r2SCAN meta-GGA run on orthorhombic Hf2CoB2 in #65 finished: ΔH_f = -0.75 eV/atom
r2SCAN meta-GGA run on Yb7Au3 in P63mc finished: ΔH_f = -0.65 eV/atom